Calculations on KPbScBr6 (P-31c) with r²SCAN+rVV10 yield an electron effective mass in the ab plane of 23 m_0.
Calculations on cubic cadmium telluride (111)A grown on orthorhombic dicalcium germanide (001), fit 3 with r²SCAN+rVV10 with HSE06 band edges yield a valence-band edge of the film above that of the substrate of -1.20 eV and a conduction-band edge of the film above that of the substrate of -0.601 eV.
Calculations on F-43m InP(110) on Fm-3m LuN(100) with r²SCAN+rVV10 with HSE06 band edges yield a valence-band edge of the film above that of the substrate of -0.442 eV and a conduction-band edge of the film above that of the substrate of -0.124 eV.
With hybrid DFT (HSE06), we obtain for Ni migration by the interstitial mechanism in Y2O3 (bixbyite, charge +2, unpaired electrons: 2) (remark: this method missed its lab check) a 3D migration barrier of 1.24 eV.
With r²SCAN+rVV10, we obtain for Rb2Mg2InCl7 (I4/mmm, no. 139) an average Bader volume of Rb of 27.8 Å3, an average Bader volume of Mg of 5.4 Å3, an average Bader volume of In of 29.0 Å3 and an average Bader volume of Cl of 31.0 Å3.
Calculations on PdCuIn4 (I422, no. 97) with DFT (r2SCAN) yield an average Bader volume of Pd of 19.4 Å3, an average Bader volume of Cu of 15.0 Å3 and an average Bader volume of In of 21.2 Å3.
With PET-OMat-S (machine-learned potential), we obtain for Zr8In4Cd3Ga (I4/mmm, no. 139) a minimum optical phonon frequency ω_min at the Γ point (imaginary modes negative) of 84.40 cm^-1.
With r²SCAN+rVV10, we obtain for Ba7SbSe5 (Cmcm, no. 63) an electron population outside the atomic regions per formula unit of 0.17.
Calculations on Se-site I in RbAgSe4 (P212121, no. 19) (4a (0.19, 0.86, 0.1), allowed μi giving the lowest defect ΔHf) with r²SCAN+rVV10 with HSE06 band edges yield a formation energy at the VBM for charge state +1 of 0.48 eV, a formation energy at the VBM for charge state 0 of 1.29 eV and a formation energy at the VBM for charge state -1 of 2.31 eV.
Calculations on the scandium (0001)–monolayer phosphorene interface with r²SCAN+rVV10 (remark: the sheet didn't stay whole) yield a work per unit area to rigidly separate the interface of 3.67 J/m2, an interfacial spacing of 1.98 Å, a work function Φ of the contact of 3.70 eV and a vacuum-level shift ΔE_vac upon sheet adsorption of 0.922 eV.
Calculations on YIn2 (Imma, no. 74) with DFT (r2SCAN) yield an unscreened Drude plasma energy of 4.00 eV, a lowest unscreened intraband plasma energy over electric-field directions of 3.62 eV, an energy of the lowest plasmon mode of 12.47 eV, a solar absorptivity of the opaque material of 43 %, a luminous transmittance T_lum for a 10 nm thin film of 19 % and a hyperbolic window width of 0.00 eV.
Calculations on MgZr3 (P4/mmm, no. 123) with DFT (r2SCAN) yield a hyperbolic window width of 0.00 eV and a mean interband ε″ (800–2500 nm) of 44.
With r²SCAN+U, we obtain for CuTi3Sn2(PO4)6 (P1, no. 1) a stiffness coefficient c24 of -2.0 GPa, a stiffness coefficient c25 of 3.5 GPa, a stiffness coefficient c26 of 2.7 GPa, a stiffness coefficient c34 of -3.1 GPa, a stiffness coefficient c35 of 2.7 GPa and a stiffness coefficient c36 of -1.9 GPa.
With GW (G0W0@r²SCAN), we obtain for YHSe (P-6m2, no. 187) (start: r²SCAN) a calculated bandgap energy of 2.74 eV.
Calculations on MgMnF6 (P-31c, no. 163) with r²SCAN+U yield a number of electrons in occupied 3d states per Mn atom of 4.5, a mean energy of the filled manganese 3d states measured from the valence band edge of -3.44 eV, a number of electrons in occupied 2p states per F atom of 5.6 and a mean energy of the filled fluorine 2p states measured from the valence band edge of -1.94 eV.
With vdW-DF3-opt2, we obtain for B2 LuIr a heat of formation of -0.92 eV/atom. In experiments on LuIr (Pm-3m), the formation enthalpy is -171 kJ/mol, or -0.886 eV/atom (298 K, high temperature calorimetry).
Calculations on Sr2SiS4 (Ama2, no. 40) with DFT (PBEsol) yield a directionally averaged hole effective mass (harmonic mean) of 1.508 m_0.
Calculations on the (010) surface of Pd2TiO6 (Cmmm) with DFT (r2SCAN) yield a work function of 6.83 eV.
Calculations on Nd2Tb4O8(O2) (P2/m, no. 10) with r²SCAN+rVV10 yield a heat of formation of -3.60 eV/atom.
Calculations on In2Ga2Al2SbAs5 (P1) with hybrid DFT (HSE06) yield a volume of 25.6 Å³/atom.
Calculations on Fe2BP3O12 (P63/m, no. 176) with rev-vdW-DF2 (remark: in its own antiferromagnetic order) yield a total magnetic moment per atom of 0.00 μB/atom.
With r²SCAN+rVV10, we obtain for hexagonal ruthenium (0001) on top of orthorhombic FeAl6 (111) an ideal work of separation (W_sep) of 4.38 J/m2, a shortest distance across the interface of 2.38 Å and a work function of the film minus that of the substrate of 0.74 eV.
With r²SCAN+rVV10, we obtain for Na2HgAuBr6 (P1, no. 1) a heat of formation of -0.88 eV/atom.
With r²SCAN+rVV10, we obtain for Cs2Y2ZrS6 (C2/m, no. 12) a dNN(Zr–S) of 2.59 Å, a dNN(Y–S) of 2.73 Å and a dNN(Cs–S) of 3.44 Å.